Calculations on Zr3Al [Pm-3m] with r2SCAN+rVV10 yield an elastic constant C33 of 156 GPa, an elastic constant C44 of 81.1 GPa and an elastic constant C66 of 81.1 GPa. Calculations on La5Ag [P4/mmm] with HSE06 yield an elastic constant C33 of 28.76 GPa, an elastic constant C44 of 21.41 GPa, a Poisson's ratio (Hill average) of 0.280, a longitudinal speed of sound in a polycrystal of 2.616 km/s, a transverse speed of sound in a polycrystal of 1.447 km/s and an elastic Debye temperature of 146.6 K.